Zr4I4Br3Cl (P1) by r²SCAN+D3(BJ) → volume of the unit cell 353.4 Å³, number of atoms in the cell 12, volume per atom 29.45 Å³
ZnCo(OH)4 (Cm, #8) by r²SCAN+rVV10 → volume of the unit cell 158.2 Å³, number of formula units Z 2
half-Heusler DyNiSb by MACE-MPA-0 (machine-learned potential) → volume of the unit cell (12 atoms) 257.6 Å³
Li3IBr2 (Imm2) by r²SCAN+rVV10 → volume of the unit cell (12 atoms) 321.8 Å³, volume per atom 26.82 Å³